Fe2TaIn [Fm-3m, No. 225]; r²SCAN; energy above hull: 101 meV/atom; cohesive energy: 4.88 eV/atom; states at Fermi level: 0.36 per eV per atom; unenhanced Sommerfeld coefficient: 3.36 mJ/(mol K²); density: 11.27 g/cm³; formation energy with spin-orbit coupling: 0.037 eV/atom
FeAlGe [P42/mmc]; PBEsol+DMFT; electronic heat capacity coefficient γ: 5.229 mJ/(mol K²)
Sc2GeP [R-3m]; r²SCAN; energy above hull: 108 meV/atom; cohesive energy: 5.02 eV/atom; states at Fermi level: 0.35 per eV per atom; unenhanced Sommerfeld coefficient: 3.28 mJ/(mol K²); density: 4.06 g/cm³
Fe4Co4Si3Ge [Pm, No. 6]; PBEsol+DMFT; electronic heat capacity coefficient γ: 211.3 mJ/(mol K²)
pure Pt3Ga7; r²SCAN; volume change on forming from the elements: -5.59 %; heat of formation: -539 kJ/mol; energy above competing phases: 7.7 kJ/mol; Young's modulus: 158 GPa; bulk modulus: 130 GPa; shear modulus: 61 GPa
TaCo2Ga [P4/mmm]; PBEsol+DMFT; electronic heat capacity coefficient γ: 15.064 mJ/(mol K²)
ZnAl3ZrN5 [R3m, No. 160]; r2SCAN, harmonic; ratio of the lowest phonon gap's upper edge to its lower (1 if there is no gap) by r2SCAN: 1; zero-point energy by r2SCAN: 83.5 meV per atom; vibrational entropy at 298 K by r2SCAN: 141 J/(mol K)
Co3In2Ge2 [C2/m, No. 12]; r²SCAN; energy above hull: 140 meV/atom; cohesive energy: 3.74 eV/atom; states at Fermi level: 0.42 per eV per atom; unenhanced Sommerfeld coefficient: 7.00 mJ/(mol K²); density: 8.22 g/cm³
alpha-cupric iodate (Cu(IO3)2); harmonic phonons (r2SCAN+U, with PBEsol+U's Born charges); zero-point energy by r2SCAN+U: 62.7 meV per atom; vibrational entropy at 298 K by r2SCAN+U: 212.4 J/(mol K); harmonic heat capacity at 298 K by r2SCAN+U: 174.6 J/(mol K); vs experimental value: Cu(IO3)2 (phase not stated): standard entropy = 218 J/(mol K) (298 K)
YPd3As2 [P-3m1, No. 164]; r²SCAN; energy above hull: 80 meV/atom; cohesive energy: 4.47 eV/atom; states at Fermi level: 0.49 per eV per atom; unenhanced Sommerfeld coefficient: 6.84 mJ/(mol K²); density: 8.81 g/cm³
LuBiO2 [R-3m, No. 166]; r2SCAN, harmonic; ratio of the lowest phonon gap's upper edge to its lower (1 if there is no gap) by r2SCAN: 1.23; zero-point energy by r2SCAN: 44.2 meV per atom; vibrational entropy at 298 K by r2SCAN: 123.2 J/(mol K)
RbHf2Se4 [C2/m, No. 12]; r2SCAN+rVV10; energy above hull: 0.0 meV/atom; cohesive energy: 5.13 eV/atom; states at Fermi level: 0.34 per eV per atom; unenhanced Sommerfeld coefficient: 5.53 mJ/(mol K²); density: 6.14 g/cm³; formation energy with spin-orbit coupling: -1.557 eV/atom
Ni2Al3 with Ag on 1 of 8 Ni sites and Sb on 6 of 12 Al sites; r²SCAN (remark: it fails the test of stability); volume change on forming from the elements: -8.40 %; heat of formation: -0.248 eV/atom; energy above competing phases: 0.19 eV/atom
TaNbCo5Ni [P4/mmm, No. 123]; PBEsol+DMFT; electronic heat capacity coefficient γ: 27.472 mJ/(mol K²)
MnRhBi3 [Cmmm, No. 65]; r2SCAN+rVV10; energy above hull: 22 meV/atom; cohesive energy: 3.55 eV/atom; states at Fermi level: 0.38 per eV per atom; unenhanced Sommerfeld coefficient: 4.45 mJ/(mol K²); density: 10.41 g/cm³; formation energy with spin-orbit coupling: -0.124 eV/atom
MgVO3 [Cmcm, No. 63]; r2SCAN+U; vibrational entropy (50 K): 4.5 J/(mol K); vibrational entropy (100 K): 17.5 J/(mol K); vibrational entropy (200 K): 51.0 J/(mol K); vibrational entropy (298 K): 82.5 J/(mol K); vibrational entropy (600 K): 154.0 J/(mol K); vibrational entropy (1000 K): 214.0 J/(mol K)